Simulation summary

r2SCAN with hybrid band edges predicts that Zr0.7Sr0.3O1.7 on a 4H-SiC substrate (remark: a learned potential made the glass) has a hole barrier of 2.159 eV.
r2SCAN with HSE06 band edges gives a MoTi/ZrO2 gate stack (remark: a learned potential made the glass; doubtful) a hole barrier of 4.069 eV.
r2SCAN with HSE06 band edges predicts that an Ir3Pt/SiO2 gate stack (remark: a learned potential made the glass; doubtful) has a hole barrier of 4.10 eV.
r2SCAN with HSE06 band edges predicts that ScSi on amorphous Al2O3 (remark: a learned potential made the glass; doubtful) has a hole barrier of 4.84 eV.
r2SCAN with HSE06 band edges gives a SbTa/HfSiO4 gate stack (remark: a learned potential made the glass; doubtful) a hole barrier of 3.98 eV.
r2SCAN with HSE06 band edges predicts that Cu on amorphous Al2O3 (remark: a learned potential made the glass; doubtful) has a hole barrier of 4.25 eV.
r2SCAN with HSE06 band edges gives a TaSi3/HfO2 gate stack (remark: a learned potential made the glass; doubtful) a hole barrier of 3.885 eV.
r2SCAN with HSE06 band edges gives a largely disordered Au3Lu/Al2O3 gate stack, with 4.5 O/nm² at the interface (remark: a learned potential made the glass; doubtful) a hole barrier of 3.648 eV.
r2SCAN with HSE06 band edges gives crystalline IrPt on amorphous ZrO2 (remark: a learned potential made the glass; doubtful) a hole barrier of 2.863 eV.
r2SCAN+rVV10 with HSE06 band edges gives tetragonal TiAl3(101) deposited on rhombohedral Bi2Se3(0001) (remark: this method failed a lab check: a barrier's change between two metals on one substrate) a hole barrier of 0.64 eV.
r2SCAN with hybrid band edges predicts that Nd0.9Al0.1O1.5 on a GaN substrate (remark: a learned potential made the glass; 4f levels left out) has a hole barrier of 0.234 eV.
r2SCAN with HSE06 band edges gives crystalline Mo3Os on amorphous HfO2 (remark: a learned potential made the glass; doubtful) a hole barrier of 3.815 eV.
r2SCAN with HSE06 band edges gives a crystalline CuRh/HfO2 gate stack, with 4.5 O/nm² at the interface (remark: a learned potential made the glass; doubtful) a hole barrier of 2.45 eV.
r2SCAN with HSE06 band edges predicts that a crystalline Nb3VC4/HfO2 gate stack, with 2 O/nm² at the interface (remark: a learned potential made the glass; doubtful) has a hole barrier of 2.817 eV.
r2SCAN with HSE06 band edges predicts that a crystalline AgTa/Al2O3 gate stack, with 7 O/nm² at the interface (remark: a learned potential made the glass; doubtful) has a hole barrier of 3.991 eV.
r2SCAN with HSE06 band edges gives a crystalline W3Nb/Al2O3 gate stack, with 7 O/nm² at the interface (remark: a learned potential made the glass; doubtful) a hole barrier of 3.577 eV.
r2SCAN with HSE06 band edges gives a largely disordered AlPb/Al2O3 gate stack, with 4.5 O/nm² at the interface (remark: a learned potential made the glass; doubtful) a hole barrier of 4.003 eV.
r2SCAN with HSE06 band edges gives MoPt on amorphous HfO2 (remark: a learned potential made the glass; doubtful) a hole barrier of 3.621 eV.
r2SCAN with HSE06 band edges predicts that a crystalline HfZrC2/HfSiO4 gate stack (remark: a learned potential made the glass; doubtful) has a hole barrier of 3.999 eV.
r2SCAN with HSE06 band edges gives a crystalline Au3Cu/Al2O3 gate stack (remark: a learned potential made the glass; doubtful) a hole barrier of 3.482 eV.
r2SCAN with HSE06 band edges gives a crystalline ReZr/Al2O3 gate stack, with 2 O/nm² at the interface (remark: a learned potential made the glass; doubtful) a hole barrier of 4.715 eV.
r2SCAN+rVV10 with HSE06 band edges predicts that the As(0001)/monolayer Bi2Se3 contact (remark: this method failed a lab check: a barrier's change between two contacts, against spectra) has a hole barrier of 1.628 eV.